DFT results

YHfFe10 (#47) by r2SCAN meta-GGA -> Y spin moment magnitude (with SOC) 0.34 Bohr magnetons, Hf spin moment magnitude (with SOC) 0.52 Bohr magnetons, total spin moment (SOC included) 23.79 μB per formula unit
Na4PuO4(OH)3·2H2O (P-1) by r2SCAN+U -> Pu spin moment magnitude (with SOC) 0.93 Bohr magnetons, total spin moment (SOC included) 0.94 μB per formula unit
YMnIrGe2 (I-4m2) by r2SCAN meta-GGA -> Mn spin moment magnitude (with SOC) 3.50 Bohr magnetons
Ba2AmSbO6 (#148) by r2SCAN meta-GGA -> Am spin moment magnitude (with SOC) 5.16 Bohr magnetons, total spin moment (SOC included) 5.82 μB per formula unit
RbCo2SbCl8 (#148) by r2SCAN+U+rVV10 -> Co spin moment magnitude (with SOC) 2.54 Bohr magnetons
CdPuCl6 (#12) by r2SCAN+rVV10 -> Pu spin moment magnitude (with SOC) 3.67 Bohr magnetons, total spin moment (SOC included) 3.85 μB per formula unit
Gd3UO4Br4 (#38) by r2SCAN+rVV10 -> Gd spin moment magnitude (with SOC) 6.80 Bohr magnetons, U spin moment magnitude (with SOC) 2.14 Bohr magnetons
K4AmF10 (C2/m) by r2SCAN meta-GGA -> Am spin moment magnitude (with SOC) 3.58 Bohr magnetons
Pa6NpN12 (#148) by r2SCAN meta-GGA -> Np spin moment magnitude (with SOC) 0.97 Bohr magnetons
Ca2FeIr4Si3 (#115) by r2SCAN meta-GGA -> Fe spin moment magnitude (with SOC) 3.01 Bohr magnetons
Rb2NaWF6 (Fm-3m) by r2SCAN+U -> W spin moment magnitude (with SOC) 1.48 Bohr magnetons, total spin moment (SOC included) 2.96 μB per formula unit
HfTi2Fe3 (#123) by r2SCAN meta-GGA -> Ti spin moment magnitude (with SOC) 0.30 Bohr magnetons
PbRu(PO4)2 (#12) by r2SCAN meta-GGA -> Ru spin moment magnitude (with SOC) 1.09 Bohr magnetons
Mn2Pd5Sn (#55) by r2SCAN meta-GGA -> Mn spin moment magnitude (with SOC) 4.24 Bohr magnetons
NiPdPt (#63) by r2SCAN meta-GGA -> Ni spin moment magnitude (with SOC) 1.07 Bohr magnetons, Pd spin moment magnitude (with SOC) 0.25 Bohr magnetons, Pt spin moment magnitude (with SOC) 0.36 Bohr magnetons, total spin moment (SOC included) 1.60 μB per formula unit
MgHf3Fe8 (#160) by r2SCAN meta-GGA -> Mg spin moment magnitude (with SOC) 0.17 Bohr magnetons, Hf spin moment magnitude (with SOC) 0.61 Bohr magnetons, Fe spin moment magnitude (with SOC) 2.45 Bohr magnetons, total spin moment (SOC included) 15.09 μB per formula unit
Pu2Ni17 (#194) by r2SCAN meta-GGA -> Pu spin moment magnitude (with SOC) 4.40 Bohr magnetons, Ni spin moment magnitude (with SOC) 0.59 Bohr magnetons, total spin moment (SOC included) 0.93 μB per formula unit
MoFe5Pt6 (#71) by r2SCAN meta-GGA -> Mo spin moment magnitude (with SOC) 0.94 Bohr magnetons, Pt spin moment magnitude (with SOC) 0.26 Bohr magnetons, total spin moment (SOC included) 15.83 μB per formula unit
ThPuTe6 (Amm2) by r2SCAN+rVV10 -> Pu spin moment magnitude (with SOC) 4.83 Bohr magnetons
Rb3TlNp2Se6 (C2/m) by r2SCAN+rVV10 -> Np spin moment magnitude (with SOC) 2.84 Bohr magnetons
NiIrTeO6 (#163) by r2SCAN+U -> Ni spin moment magnitude (with SOC) 1.73 Bohr magnetons
LiPuIr (P4/nmm) by r2SCAN meta-GGA -> Pu spin moment magnitude (with SOC) 4.25 Bohr magnetons, Ir spin moment magnitude (with SOC) 0.20 Bohr magnetons
Ac4CuO7 (#12) by r2SCAN+U -> Cu spin moment magnitude (with SOC) 0.52 Bohr magnetons
MnNi2Pt9 (#123) by r2SCAN meta-GGA -> Mn spin moment magnitude (with SOC) 4.03 Bohr magnetons, Ni spin moment magnitude (with SOC) 0.95 Bohr magnetons, Pt spin moment magnitude (with SOC) 0.19 Bohr magnetons, total spin moment (SOC included) 7.50 μB per formula unit